Simulation summary

| crystal | symmetry | method | result |
|---|---|---|---|
| LaBiScAlO₆ | R3 | LDA | cell volume (hexagonal axes) 351.9 Å³; number of atoms in the cell 30 |
| PdPtSe₂ | C2/m | PBE+D3(BJ) | cell volume 305.0 Å³; number of formula units Z 4 |
| AuBe5-type HfNi₅ | - | PBEsol | cell volume (Z = 4) 285.0 Å³ |
| antifluorite K₂Se | Fm3̄m | CHGNet 0.3.0 (machine-learned potential) | cell volume 465.5 Å³; number of atoms in the cell 12; volume per atom 38.79 Å³ |
| SrHOBr | C2/m | r2SCAN | cell volume (16 atoms) 332.4 Å³ |
| Ag₃F₈ | P1̄ | r2SCAN | cell volume (11 atoms) 165.4 Å³; volume per atom 15.04 Å³ |
| CrRh2Te4 | C2/m | r2SCAN | cell volume (14 atoms) 326.9 Å³; volume per atom 23.35 Å³ |
| Fe₆InSb | P4/mmm | SOGGA11 | cell volume 118.0 Å³; number of atoms in the cell 8 |
| PdNiSi2 | Cm | r2SCAN | cell volume 103.6 Å³; number of formula units Z 2; volume per atom 12.94 Å³ |
| Ni₂CuAuSe₈ | C2/m | rev-vdW-DF2 | cell volume (Z = 2) 471.5 Å³ |
| PdTeS | P1̄ | r²SCAN+rVV10 | cell volume 139.5 Å³; number of formula units Z 2; volume per atom 23.25 Å³ |
| Rh₃CoGa₂ | P2/m | HISS | cell volume (Z = 1) 79.66 Å³ |